First-principles data

When Ga5As3Se3 in Pmm2 is calculated with r2SCAN+rVV10 and r2SCAN (remark: signs depend on the cell's orientation), the piezoelectric modulus d$_{15}$ is -5.3 pC/N, the piezoelectric modulus d$_{24}$ is -3.5 pC/N, the piezoelectric modulus d$_{31}$ is -1.3 pC/N, the piezoelectric modulus d$_{32}$ is 0.1 pC/N and the piezoelectric modulus d$_{33}$ is 0.0 pC/N.
When SrCaP2 in P-62m is calculated with r2SCAN+rVV10 and r2SCAN (remark: signs depend on the cell's orientation), the piezoelectric modulus d$_{11}$ is -1.7 pC/N.
When γ-P$_3$N$_5$ is calculated with r²SCAN (remark: signs depend on the cell's orientation), the piezoelectric modulus d$_{15}$ is 0.8 pC/N, the piezoelectric modulus d$_{24}$ is 8.2 pC/N, the piezoelectric modulus d$_{31}$ is 0.6 pC/N, the piezoelectric modulus d$_{32}$ is 1.4 pC/N and the piezoelectric modulus d$_{33}$ is 1.7 pC/N.
When NH$_4$NaMnP$_2$O$_7$·3H$_2$O in Cc is calculated with r2SCAN+U and HSE06 (remark: signs depend on the cell's orientation), the piezoelectric modulus d$_{31}$ is -0.4 pC/N, the piezoelectric modulus d$_{32}$ is -2.9 pC/N, the piezoelectric modulus d$_{33}$ is -3.4 pC/N and the piezoelectric modulus d$_{35}$ is -1.1 pC/N.
When La$_2$Bi$_4$O$_9$ in C2 is calculated with r²SCAN (remark: signs depend on the cell's orientation), the piezoelectric modulus d$_{14}$ is 27.1 pC/N, the piezoelectric modulus d$_{16}$ is 21.5 pC/N, the piezoelectric modulus d$_{21}$ is -0.2 pC/N, the piezoelectric modulus d$_{22}$ is 6.2 pC/N, the piezoelectric modulus d$_{23}$ is 0.2 pC/N and the piezoelectric modulus d$_{25}$ is 4.9 pC/N.
We ran r²SCAN on ordered Mg$_{0.5}$Hg$_{0.5}$S in Pna2$_1$ (remark: signs depend on the cell's orientation) and found that its piezoelectric modulus d$_{15}$ is -20.1 pC/N, its piezoelectric modulus d$_{24}$ is -17.2 pC/N, its piezoelectric modulus d$_{31}$ is -5.8 pC/N, its piezoelectric modulus d$_{32}$ is -5.6 pC/N and its piezoelectric modulus d$_{33}$ is 10.2 pC/N.
When Bi$_2$FeTiO$_6$ in P1 is calculated with r2SCAN+U and HSE06 (remark: signs depend on the cell's orientation), the piezoelectric modulus d$_{21}$ is 55.5 pC/N, the piezoelectric modulus d$_{22}$ is -71.9 pC/N, the piezoelectric modulus d$_{23}$ is -10.3 pC/N, the piezoelectric modulus d$_{24}$ is 107 pC/N, the piezoelectric modulus d$_{25}$ is -28.9 pC/N and the piezoelectric modulus d$_{26}$ is -15.6 pC/N.
When BaLaCuO$_4$ in I4mm is calculated with r2SCAN and HSE06 (remark: signs depend on the cell's orientation), the piezoelectric modulus d$_{15}$ is 7.4 pC/N, the piezoelectric modulus d$_{31}$ is -5.1 pC/N and the piezoelectric modulus d$_{33}$ is 18.7 pC/N.
We ran r²SCAN on CdIn2GeN4 in I-42m (remark: signs depend on the cell's orientation) and found that its piezoelectric modulus d$_{14}$ is -6.9 pC/N and its piezoelectric modulus d$_{36}$ is -6.2 pC/N.
We ran r2SCAN and HSE06 on Y$_6$FeSi$_2$S$_{14}$ in P3 (remark: signs depend on the cell's orientation) and found that its piezoelectric modulus d$_{11}$ is -0.3 pC/N, its piezoelectric modulus d$_{14}$ is 0.4 pC/N, its piezoelectric modulus d$_{15}$ is 5.4 pC/N, its piezoelectric modulus d$_{22}$ is -0.2 pC/N, its piezoelectric modulus d$_{31}$ is 24.2 pC/N and its piezoelectric modulus d$_{33}$ is -60.4 pC/N.
When CuMnInTe$_3$ in Cm is calculated with r2SCAN+rVV10 and PBEsol+U (remark: signs depend on the cell's orientation), the piezoelectric modulus d$_{11}$ is -0.3 pC/N, the piezoelectric modulus d$_{12}$ is -0.3 pC/N, the piezoelectric modulus d$_{13}$ is 0.1 pC/N, the piezoelectric modulus d$_{15}$ is 2.1 pC/N, the piezoelectric modulus d$_{24}$ is 0.2 pC/N and the piezoelectric modulus d$_{26}$ is -1.6 pC/N.
When Na$_2$UTeO$_7$ in Ama2 is calculated with r²SCAN (remark: signs depend on the cell's orientation), the piezoelectric modulus d$_{15}$ is -6.0 pC/N, the piezoelectric modulus d$_{24}$ is -1.3 pC/N, the piezoelectric modulus d$_{31}$ is -1.0 pC/N, the piezoelectric modulus d$_{32}$ is -0.1 pC/N and the piezoelectric modulus d$_{33}$ is -4.0 pC/N.